Compound	Symmetry	Method	Twice the first moment of the Eliashberg function α²F(ω) [meV²]	ω_log [meV]
YZrCu₄Si₄	P4/mmm, #123	PBEsol	148	21.4